Simulation summary

According to r²SCAN+rVV10, monoclinic RbHgI3·H2O (No. 9) has a unit cell volume of 934.4 Å³ and a number of atoms in the cell of 32.

At the r²SCAN+rVV10 level, Lu2TeO6 (P42/mnm) shows a unit cell volume of 232.7 Å³ and a number of formula units Z of 2.

According to r2SCAN, monoclinic InMoO4F (No. 12) has a unit cell volume of 477.5 Å³, a number of atoms in the cell of 28 and a volume per atom of 17.05 Å³.

According to OFR2, tetragonal SrPr4Sn15 (No. 123) has a unit cell volume of 532.6 Å³ and a number of formula units Z of 1.

At the r2SCAN level, tetragonal ThPuS4 (No. 123) shows a unit cell volume (Z = 1) of 143.0 Å³ and a volume per atom of 23.83 Å³.

According to PBEsol+D3, tetragonal elemental nitrogen (N) (No. 136) has a unit cell volume (4 atoms) of 77.04 Å³ and a volume per atom of 19.26 Å³.

According to HSE12s+SOC, triclinic TaW4 (No. 2) has a unit cell volume (Z = 1) of 80.91 Å³.

At the PBEsol level, beta-tin(IV) nitride (No. 176) shows a unit cell volume (14 atoms) of 237.4 Å³.

At the r²SCAN+U level, rhombohedral CaCu3TiTc3O12 (No. 148) shows a unit cell volume (hexagonal axes) of 626.4 Å³ and a number of atoms in the cell of 60.

At the r²SCAN+U level, CsAgTiF7 (Cmcm) shows a unit cell volume of 690.8 Å³ and a number of atoms in the cell of 40.

At the PBEsol level, monoclinic potassium dichloroargentate(I) (KAgCl2) (No. 12) shows a unit cell volume of 294.5 Å³, a number of atoms in the cell of 8 and a volume per atom of 36.81 Å³.

According to r2SCAN, La3MnFeS7 (P63) has a unit cell volume (Z = 2) of 549.1 Å³.

At the MACE-MPA-0 (machine-learned potential) level, monoclinic Hg2Zn2S3Se (No. 8) shows a unit cell volume of 389.8 Å³ and a number of formula units Z of 2.

According to SevenNet-l3i5 (machine-learned potential), trigonal HfZr2Co3 (No. 164) has a unit cell volume (Z = 2) of 193.4 Å³.

At the r²SCAN+rVV10 level, monoclinic TlAlI4 (No. 14) shows a unit cell volume (24 atoms) of 990.7 Å³.

At the MACE-MPA-0 (machine-learned potential) level, tetragonal Sr2PbTiO6 (No. 123) shows a unit cell volume (Z = 1) of 140.0 Å³ and a volume per atom of 14.00 Å³.

According to r2SCAN, monoclinic LiC5 (No. 12) has a unit cell volume of 199.0 Å³, a number of atoms in the cell of 24 and a volume per atom of 8.290 Å³.

According to PBEsol, monoclinic MgHgSe2 (No. 15) has a unit cell volume (16 atoms) of 387.3 Å³.

At the PBEsol level, orthorhombic LiAg3TiSe2S2 (No. 35) shows a unit cell volume (18 atoms) of 416.4 Å³ and a volume per atom of 23.13 Å³.

According to EAM (force field), orthorhombic FePb2 (No. 69) has a unit cell volume of 558.5 Å³, a number of atoms in the cell of 24 and a volume per atom of 23.27 Å³.

At the GFN1-xTB (tight binding) level, monoclinic IrNi3Si4 (No. 6) (remark: doubtful: it relaxed to a cell whose proportions differ from the given one's by over 8%) shows a unit cell volume (8 atoms) of 113.8 Å³ and a volume per atom of 14.23 Å³.

At the r²SCAN+rVV10 level, La4GeSbS2 (P2/m) shows a unit cell volume (Z = 1) of 232.8 Å³ and a volume per atom of 29.10 Å³.

At the PBE level, rock-salt zinc telluride (No. 225) shows a unit cell volume (8 atoms) of 190.8 Å³.

At the r2SCAN level, orthorhombic Pd7PbAs2 (No. 69) shows a unit cell volume (40 atoms) of 674.5 Å³.

At the r²SCAN+rVV10 level, TlPuTe2 (R-3m) shows a unit cell volume (hexagonal axes, 12 atoms) of 427.0 Å³.

According to r2SCAN, LuHfHO3 (Pc) has a unit cell volume of 144.2 Å³ and a number of atoms in the cell of 12.

At the r²SCAN+U level, VWO4 (Pbcn) shows a unit cell volume (24 atoms) of 254.9 Å³.

At the r²SCAN+rVV10 level, rhombohedral Ba2MgGa (No. 160) shows a unit cell volume (hexagonal axes, 12 atoms) of 512.9 Å³.

At the r2SCAN level, delafossite LuAgO2 shows a unit cell volume (hexagonal axes) of 187.2 Å³ and a number of atoms in the cell of 12.

At the SevenNet-0 (machine-learned potential) level, HfVSi4 (Amm2) shows a unit cell volume (Z = 2) of 177.1 Å³ and a volume per atom of 14.76 Å³.

At the EAM (force field) level, tetragonal Ti2TaNi2Al5 (No. 127) (remark: doubtful: it relaxed to a cell whose proportions differ from the given one's by over 8%) shows a unit cell volume of 322.5 Å³, a number of formula units Z of 2 and a volume per atom of 16.12 Å³.

According to PET-OMat-S (machine-learned potential), orthorhombic yttrium vanadate (YVO4) (No. 63) has a unit cell volume of 373.5 Å³, a number of atoms in the cell of 24 and a volume per atom of 15.56 Å³.